Computed values

Within PBEsol+DMFT, tetragonal FeBe3 in #123 (+1.6% axial strain in the [110] direction) (remark: not the ground state) is found to have a coefficient of the T-linear term in the electronic heat capacity of 22.716 mJ/(mol K²).
Within r2SCAN+rVV10, monoclinic Bi4Te5S in #8 is found to have a vibrational entropy S_vib at T = 50 K of 108 J/(mol K), a vibrational entropy S_vib at T = 100 K of 236 J/(mol K), a vibrational entropy S_vib at T = 200 K of 394 J/(mol K), a vibrational entropy S_vib at T = 298 K of 491 J/(mol K), a vibrational entropy S_vib at T = 600 K of 664 J/(mol K) and a vibrational entropy S_vib at T = 1000 K of 791 J/(mol K).
Within r2SCAN+U, tetragonal BaYCoMnO5 in #99 is found to have a convex hull distance ΔE_hull of 39 meV/atom, a DOS at EF of 0.11 per eV per atom, a bare Sommerfeld coefficient of 2.43 mJ/(mol K²) and a ρ of 6.05 g/cc.
cubic SmCu4Ag in #216 was studied in r2SCAN, where its DOS at EF equals 0.48 per eV per atom, its bare Sommerfeld coefficient equals 6.72 mJ/(mol K²) and its ρ equals 9.36 g/cc.